DFT results

tetragonal ordered KBr₀.₅I₀.₅ (space group P4/mmm, No. 123) was studied in WC, where its conventional cell volume equals 138.3 Å³, its number of atoms in the cell equals 4 and its volume per atom equals 34.57 Å³. cubic GeTe (space group Fm-3m) was studied in rev-vdW-DF2, where its unit cell volume (8 atoms) equals 214.3 Å³. Within r²SCAN, monoclinic CaMgAg₄In₂ (space group C2/m, No. 12) is found to have a unit cell volume (16 atoms) of 325.5 Å³ and a volume per atom of 20.35 Å³. Within r2SCAN+D3(BJ), Ge2STeSe2 (space group Cm) is found to have a unit-cell volume (12 atoms) of 367.7 Å³.